First-principles data

Task: estimate the r²SCAN shifted to the HSE06 gap result for BaSnTeO₆ (#163).
Answer: n_∞ 1.78, high-frequency dielectric constant 3.18, refractive index n (λ = 589 nm) 1.81, Δn (long-wavelength limit) 0.027, birefringence at 589 nm 0.029 and Abbe no. 44

Q: What does r²SCAN shifted to the HSE06 gap give for Na3DyEr2S6 (C2/m)?
A: The n_∞ is 2.21, the high-frequency dielectric constant is 4.88, the refractive index n (λ = 589 nm) is 2.31, the Δn (long-wavelength limit) is 0.112, the birefringence at 589 nm is 0.139 and the Abbe no. is 16.

Q: What does r²SCAN+U shifted to the HSE06 gap give for Mn₆(PO₄)₄·H₂O (#9)?
A: The n_∞ is 1.69, the high-frequency dielectric constant is 2.84, the refractive index n (λ = 589 nm) is 1.70, the Δn (long-wavelength limit) is 0.005, the birefringence at 589 nm is 0.005 and the Abbe no. is 60.

Task: estimate the r²SCAN shifted to the HSE06 gap result for Ta2Ru3Sn2 (R3m).
Answer: n_∞ 4.65, high-frequency dielectric constant 21.7, refractive index n (λ = 589 nm) 6.37, Δn (long-wavelength limit) 0.104, birefringence at 589 nm 0.517 and direct optical absorption onset E_onset at 1 μm⁻¹ 1.56 eV